Calculated properties

We ran r2SCAN+rVV10 on Li2Y2PaSe6 (space group C2/m) and found that its formation energy is -1.8 eV/atom.